Calculated properties

Task: estimate the LDA result for SnH3Cl (No. 36) (P = 1 GPa).
Answer: mean electron mass 0.43 m_e

Q: What does r²SCAN shifted to the HSE06 gap give for K2(H2O2)(C2O4) (No. 15)?
A: The onset of direct absorption at 1 per μm is 5.48 eV, the calculated onset above band gap is 0.10 eV, the onset of direct absorption at 10 per μm is 6.56 eV, the direct absorption at 589 nm is 0.00 per μm and the efficiency of an ideal solar cell 0.5 μm thick by direct absorption is 0.0 %.

Q: What does TASK give for Zn3HgSSe3 (No. 8)?
A: The hole mass (harmonic mean over directions) is 0.358 m_e.

Task: estimate the MS-PBEl result for Pd3Mg2As (No. 166).
Answer: volume 16.5 Å³/atom